First-principles data

Formula, lab value, Theory, ρ [g/cm³], ΔE vs. competing phases [meV per atom]
2H-WSe2, density 9.2 g/cm³, rev-vdW-DF2, 9.18, -551